Simulation summary

We ran DFT-HSE06 on the H interstitial (H_i) in tetragonal rubidium metaperiodate (I4_1/a) (remark: further charges may be stable) and found that its (1+/1-) transition level above the valence band is 2.87 eV and its (1+/1-) transition level below the conduction band is 1.70 eV.